ordered Sn0.25Si0.75 (P3m1)
functional: r2SCAN
cell volume: 93.98 Å³
number of atoms in the cell: 4

CdCrO(PO4) (C2/c)
functional: r²SCAN+U
cell volume: 359.7 Å³
number of formula units Z: 4

CsTbTeI2 (Pnma)
functional: r²SCAN+rVV10
cell volume (Z = 4): 830.4 Å³

Sr2Ca (R-3m)
functional: HSE06
cell volume (hexagonal axes, Z = 3): 476.8 Å³

IrAg7 (Fm-3m)
functional: PBEsol
cell volume (32 atoms): 518.2 Å³

hexagonal FeTe
functional: PBEsol
cell volume: 69.28 Å³
number of atoms in the cell: 4

C15 ZrCo2 (Fd-3m)
functional: MACE-MPA-0 (machine-learned potential)
cell volume (Z = 8): 333.3 Å³

β-GaTe
functional: LDA
cell volume: 234.3 Å³
number of atoms in the cell: 8

Ca2V3O8 (C2/m)
functional: HSE06
cell volume (26 atoms): 311.5 Å³

ZnO (P63mc)
functional: PET-OMat-S (machine-learned potential)
cell volume: 148.8 Å³
number of atoms in the cell: 12
volume per atom: 12.40 Å³

TaPt2Al2Ge (I4/mmm)
functional: PET-OMat-S (machine-learned potential)
cell volume (24 atoms): 373.8 Å³

Be2SiO4 (R-3)
functional: AM05
cell volume (hexagonal axes, 126 atoms): 1123 Å³

LaMn2Si2 (I4/mmm)
functional: r2SCAN
remark: doubtful
cell volume (Z = 2): 174.3 Å³

In3Ga2P3As2 (R3m)
functional: HSE06
cell volume (hexagonal axes, 30 atoms): 737.9 Å³

Ti4SiO (P2/m)
functional: HSE06
cell volume (6 atoms): 84.05 Å³

Cs2HAuBr6 (I4/mmm)
functional: HSE06
cell volume: 704.8 Å³
number of atoms in the cell: 20